Computed values

Task: estimate the r2SCAN meta-GGA result for TlFeO3 (R-3c) (remark: doubtful).
Answer: cell volume (hexagonal axes) 349.7 Å³ and number of formula units Z 6

Task: estimate the HSE06 hybrid DFT result for bcc Ba.
Answer: cell volume 134.0 Å³ and number of atoms in the cell 2

Q: What does HSE06 hybrid DFT give for Na$_2$SnI$_4$ (Cmmm)?
A: The cell volume is 550.6 Å³ and the number of atoms in the cell is 14.

Task: estimate the r2SCAN+rVV10 result for BiAlSCl4 (I-4).
Answer: cell volume 1529 Å³ and number of formula units Z 8